Mg₂Pd₃Sb (space group P3̄m1) was studied in optB88-vdW, where its unit cell volume (Z = 1) equals 101.8 Å³ and its volume per atom equals 16.97 Å³.
TiZnSn (space group Amm2) was studied in DFT (r2SCAN), where its conventional cell volume equals 212.3 Å³ and its number of formula units Z equals 4.
Within DFT (PBE), AgLiS (space group Cmcm) is found to have a cell volume of 230.8 Å³, a number of atoms in the cell of 12 and a volume per atom of 19.24 Å³.
Rb₃RuF₆ (space group P1̄) was studied in DFT (r2SCAN), where its volume of the unit cell (Z = 1) equals 188.2 Å³.